Formula; Symmetry; Case; Functional; Remark; Result
Ba3ZnNb2O9; P-3m1; La on Ba's site, site 1a at 0 0 0; DD-RSH-CAM; further charges may be stable; "(0/+) thermodynamic transition level above the valence band edge 4.87 eV; (0/+) thermodynamic transition level below the conduction band edge 0.50 eV"
chalcopyrite GaSb0.5As0.5; -; -; DD-RSH-CAM with spin-orbit coupling; -; theoretical difference between the lowest direct and fundamental band gaps (E_dir − Eg) in DD-RSH-CAM 0.00 eV
strontium germanate (SrGeO3); Pm-3m; -; r2SCAN; -; average LO phonon energy 75 meV
HfMoP (11-20); P-62m; -; r2SCAN+rVV10; -; surface energy σ 2.93 J/m^2
ordered In0.5Al0.5Sb; P2/m; -; PBEsol; without LO-TO splitting; highest phonon wavenumber at q = 0 (without LO–TO splitting) 244 cm⁻¹
Ag4P2S7; C2/c; vacant Ag site (VAg), at (0.04, 0.22, 0.05), Wyckoff 8f, defect E_form minimized over allowed chemical potentials; r2SCAN with HSE06 band edges; -; "defect formation energy ΔHD,q (q = 0, EF = EV) 0.93 eV; defect formation energy ΔHD,q (q = -1, EF = EV) 1.05 eV"
Li2LaAlO4; I-42m; under biaxial strain of +1.6% in the (110) plane; r2SCAN; -; out-of-plane strain normal to (110) -1.395 %
Sr2FeNbO6; P21/c; -; HSE06; -; theoretical smallest direct band-gap energy Eg,dir 3.54 eV